DFT results

r²SCAN shifted to the HSE06 gap+SOC gives F$_4$KLiPb (P2$_1$/m) a n$_∞$ of 1.61, an ε$_{inf}$ of 2.59, a n at 589 nm of 1.64, a long-wavelength refractive-index anisotropy of 0.031, a Δn at 589 nm of 0.032 and an Abbe number V$_d$ of 34. r²SCAN+rVV10 shifted to the HSE06 gap predicts that AsNaRbS$_3$ (C2/m) has a n$_∞$ of 2.06, an ε$_{inf}$ of 4.26, a n at 589 nm of 2.22, a long-wavelength refractive-index anisotropy of 0.057, a Δn at 589 nm of 0.234 and a threshold energy for direct absorption of 1 per micrometer of 2.57 eV. r²SCAN+rVV10 shifted to the HSE06 gap gives AgCl$_5$CsY (C2/c) a n$_∞$ of 1.72, an ε$_{inf}$ of 2.95, a n at 589 nm of 1.75, a long-wavelength refractive-index anisotropy of 0.036, a Δn at 589 nm of 0.040 and an Abbe number V$_d$ of 37. r²SCAN+rVV10 shifted to the HSE06 gap gives AlAs$_3$Ba$_3$ (Pnma) a n$_∞$ of 2.98, an ε$_{inf}$ of 8.89, a n at 589 nm of 3.51, a long-wavelength refractive-index anisotropy of 0.133, a Δn at 589 nm of 0.341 and a threshold energy for direct absorption of 1 per micrometer of 1.33 eV. r²SCAN shifted to the HSE06 gap predicts that Al$_3$O$_7$P (R3m) has a n$_∞$ of 1.64, an ε$_{inf}$ of 2.67, a n at 589 nm of 1.65, a long-wavelength refractive-index anisotropy of 0.013, a Δn at 589 nm of 0.014 and an Abbe number V$_d$ of 88. r²SCAN+rVV10 shifted to the HSE06 gap gives HfPbRb$_2$Te$_4$ (P2/m) a n$_∞$ of 2.97, an ε$_{inf}$ of 8.84, a n at 589 nm of 4.28, a long-wavelength refractive-index anisotropy of 0.570, a Δn at 589 nm of 2.634 and a threshold energy for direct absorption of 1 per micrometer of 1.27 eV. r²SCAN shifted to the HSE06 gap predicts that ordered NaMgAs$_{0.5}$P$_{0.5}$ (P4mm) has a n$_∞$ of 2.60, an ε$_{inf}$ of 6.75, a n at 589 nm of 2.99, a long-wavelength refractive-index anisotropy of 0.061, a Δn at 589 nm of 0.200 and a threshold energy for direct absorption of 1 per micrometer of 2.10 eV. r²SCAN+rVV10 shifted to the HSE06 gap predicts that C$_9$H$_{15}$N$_9$OZn (Cc) has a n$_∞$ of 1.64, an ε$_{inf}$ of 2.68, a n at 589 nm of 1.66, a long-wavelength refractive-index anisotropy of 0.085, a Δn at 589 nm of 0.089 and an Abbe number V$_d$ of 49. r²SCAN+U shifted to the HSE06 gap predicts that MgO$_4$Ti$_2$ (Imma) has a n$_∞$ of 2.13, an ε$_{inf}$ of 4.52, a n at 589 nm of 2.33, a long-wavelength refractive-index anisotropy of 0.060, a Δn at 589 nm of 0.106 and a threshold energy for direct absorption of 1 per micrometer of 2.37 eV. r²SCAN+U shifted to the HSE06 gap gives CrF$_6$NaZn (P$\bar{3}$1c) a n$_∞$ of 1.47, an ε$_{inf}$ of 2.15, a n at 589 nm of 1.48, a long-wavelength refractive-index anisotropy of 0.034, a Δn at 589 nm of 0.036 and an Abbe number V$_d$ of 74. r²SCAN shifted to the HSE06 gap gives Ba1 Ca1 O6 Sr1 W1 (P222, no. 16) a n$_∞$ of 2.03, an ε$_{inf}$ of 4.11, a n at 589 nm of 2.08, a long-wavelength refractive-index anisotropy of 0.005, a Δn at 589 nm of 0.006 and an Abbe number V$_d$ of 28. r²SCAN+rVV10 shifted to the HSE06 gap gives Ba$_2$Na$_3$NpSe$_6$ (C2/m) a n$_∞$ of 2.53, an ε$_{inf}$ of 6.40, a n at 589 nm of 2.44, a long-wavelength refractive-index anisotropy of 0.109, a Δn at 589 nm of 0.138 and a threshold energy for direct absorption of 1 per micrometer of 1.20 eV. r²SCAN+rVV10 shifted to the HSE06 gap gives C$_{10}$H$_{18}$O$_4$ (P$\bar{1}$) a n$_∞$ of 1.56, an ε$_{inf}$ of 2.44, a n at 589 nm of 1.57, a long-wavelength refractive-index anisotropy of 0.103, a Δn at 589 nm of 0.108 and an Abbe number V$_d$ of 72. r²SCAN+U shifted to the HSE06 gap predicts that O$_3$TlU (Pm$\bar{3}$m) has a n$_∞$ of 2.28, an ε$_{inf}$ of 5.21, a n at 589 nm of 2.35, an Abbe number V$_d$ of 25, a threshold energy for direct absorption of 1 per micrometer of 4.69 eV and a calculated absorption edge offset above E$_g$ of 1.10 eV. r²SCAN+rVV10 shifted to the HSE06 gap gives CsSnH (P21/m) a n$_∞$ of 2.71, an ε$_{inf}$ of 7.33, a n at 589 nm of 3.07, a long-wavelength refractive-index anisotropy of 0.966, a Δn at 589 nm of 1.449 and a threshold energy for direct absorption of 1 per micrometer of 1.29 eV. r²SCAN+rVV10 shifted to the HSE06 gap gives B$_2$F$_8$Ge (C2/m) a n$_∞$ of 1.54, an ε$_{inf}$ of 2.38, a n at 589 nm of 1.56, a long-wavelength refractive-index anisotropy of 0.048, a Δn at 589 nm of 0.048 and an Abbe number V$_d$ of 52.